DFT results

Crystal & Space group & Theory & Bulk modulus [GPa] \\
\hline
ZrV$_{3}$O$_{9}$ & P2$_{1}$ & r2SCAN+U & 69 \\
CrFe$_{3}$P$_{4}$ & Pm & r2SCAN meta-GGA & 161 \\
Sr2PtCu3Ge4 & P-4m2 & r2SCAN meta-GGA & 84 \\
U$_{2}$Ir$_{2}$In & P4/mbm & r2SCAN meta-GGA & 136 \\